Computed values

Calculations on a neutral Ge vacancy in CaGeN2 (space group I-42d) (Ge-rich) with r2SCAN yield a change of net moment of 0.0 μB.